DFT results

When willemite-II Si3N4 (space group I-43d) is calculated with PET-OMat-S (machine-learned potential), the energy relative to the P63/m structure is 95.34 meV/atom.